[DFT-r2SCAN] CaFeOSe (space group Cmc21), at 300 K: ω at 50% κ_ph accumulation = 50 1/cm, ω at 90% κ_ph accumulation = 139 1/cm
[DFT-r2SCAN] MgPd2Sb2Zr (space group I-42d), at 300 kelvin: ω at 50% κ_ph accumulation = 47 1/cm, ω at 90% κ_ph accumulation = 102 1/cm